With r2SCAN+rVV10, we obtain for La3Nb8O24 (C2/m) a bulk modulus of 192 GPa.
With r2SCAN, we obtain for Mg4Ag2Ga (R-3m) a shear modulus of 19.0 GPa, a Young's modulus of 51.0 GPa, a Poisson ratio of 0.34, a density of 4.53 g/cm³, a hydrostatic bulk modulus of 53.0 GPa and a universal anisotropy index of 2.5.
Calculations on Y5AgS4 (C2/m, #12) with HSE06 yield a calculated band gap of 0.00 eV.
Calculations on K2SmYS4 (P2/m, #10) with r2SCAN+rVV10 shifted to the HSE06 gap yield a refractive index at 589 nm (perpendicular to the ab plane) of 2.17, a refractive index at 589 nm (along b) of 2.30 and a refractive index at 589 nm (along a) of 2.31.
With r2SCAN, we obtain for La6Co2In (Immm) a states at the Fermi level per eV per atom of its element (La 5d) of 0.92, a states at the Fermi level per eV per atom of its element (La 4f) of 0.092, a states at the Fermi level per eV per atom of its element (Co 3d) of 0.63, a states at the Fermi level per eV per atom of its element (In 5s) of 0.053 and a states at the Fermi level per eV per atom of its element (In 5p) of 0.62.
Calculations on MgCo (Fd-3m, #227) with r2SCAN yield a field gradient Vzz (Mg) of 1.25 ×10²¹ V/m², a field gradient's asymmetry (Mg) of 1, a quadrupole coupling size (Mg) of 6.03 MHz and a highest NQR line (Mg) of 1.60 MHz.
With r2SCAN, we obtain for BaPd2SnS4 (I-42m, #121) a shear modulus of 23.0 GPa, a Young's modulus of 61.8 GPa, a Poisson ratio of 0.34, a density of 5.41 g/cm³, a hydrostatic bulk modulus of 60.2 GPa and a universal anisotropy index of 0.82.
Calculations on Zn3O(SO4)2 (P21/m) with r2SCAN yield an electronic permittivity by r2SCAN of 2.84.
With r2SCAN, we obtain for CaPtGe (Pnma, #62) a quadrupole coupling size (Ge) of 40.8 MHz and a highest NQR line (Ge) of 6.80 MHz.
With HSE06, we obtain for LaIrPdSb2 (P4/nmm, #129) a density of states within about 0.4 eV of the Fermi level of 0.325 states/eV per atom.
Calculations on Ru9Pt (P-6m2, #187) with PET-OMat-S (machine-learned potential) yield a shear modulus (Hill average) of 153.7 GPa, a Young's modulus (Hill average) of 391.4 GPa, an elastic constant C11 of 514.5 GPa, an elastic constant C12 of 177.8 GPa, an elastic constant C13 of 162.9 GPa and an elastic constant C33 of 559.4 GPa.
Calculations on CaYAuSi3 (Fmmm) with r2SCAN yield a mean Bader charge (Ca) of 1.41 e, a mean Bader charge (Y) of 1.69 e, a mean Bader charge (Au) of -1.60 e and a mean Bader charge (Si) of -0.50 e.